Calculated properties

At the r2SCAN+U level, K$_{2}$Ni$_{3}$F$_{8}$ in No. 14 (remark: the magnetic order is undecided) shows a largest atom-resolved magnetic moment of 1.74 Bohr magnetons, a saturation magnetization of 0.38 T and an energetic preference for ferromagnetism over the lowest-lying alternative ordering of 0.0 meV per magnetic atom.
According to r2SCAN+rVV10 shifted to the HSE06 gap, Rb2HgTcCl6 in C2/m has a refractive index along the b axis at 589 nm of 1.83, an index of refraction at 589 nm approximately perpendicular to the bc-plane of 1.85 and an index of refraction at 589 nm for light polarized 3° from the c-axis of 2.01.